{"formula": "intermetallic La2Th3", "sg": "I4/mmm", "xc": "r2SCAN+rVV10", "cell volume [Å³]": 329.0, "number of atoms in the cell": 10}